Compound & Symmetry & System & Method & Isomer shift against Ir metal (Ir) [mm/s] & Quadrupole splitting (Ir) [mm/s] \\
\hline
ScIrCuSn & F-43m, No. 216 & 193Ir Mössbauer spectrum & DFT-r2SCAN & 0.34 & 0.00 \\